Simulation summary

With the RPA on the spins' coupling (on r2SCAN+U's orbitals), we obtain for lithium manganese(III) oxide (space group #59) a RPA ferromagnetic stabilization energy of -90 meV per magnetic atom.
With the RPA on the spins' coupling (on r2SCAN+U's orbitals), we obtain for Cr$_6$La$_6$O$_{17}$ (space group #5) a RPA ferromagnetic stabilization energy of -182 meV per magnetic atom.
Calculations on VHfO$_4$ (space group #12) with the RPA on the spins' coupling (on r2SCAN+U's orbitals) (remark: too small to rank the orders) yield a RPA ferromagnetic stabilization energy of 0.0 meV per magnetic atom.